- rhombohedral Sn3In2Pd3 in R-3m, #166: HSE06 hybrid DFT unit-cell volume (hexagonal axes, 24 atoms) 493.8 Å³
- orthorhombic SnSeCNF in Pnma, #62: rev-vdW-DF2 conventional cell volume (Z = 4) 409.6 Å³
- tetragonal W2ThO8 in I-4, #82: r2SCAN meta-GGA unit cell volume (Z = 2) 320.1 Å³
- tetragonal In2RhV5 in P-4m2, #115: DFT-LDA unit-cell volume (Z = 1) 114.2 Å³, volume per atom 14.28 Å³